First-principles data

crystal, symmetry, system, theory, result
Fr₂US₄, I4/mmm, -, r2SCAN+rVV10, EFG tensor eigenvalue Vzz for Fr 1.37 ×10²¹ V/m²; EFG asymmetry (Fr) 0.00
KAu(SO4)2, C2/c, "(110) surface, ending in K over 2 O, from the bulk band edges", HSE06 hybrid DFT, E_vac − E_CBM 4.15 eV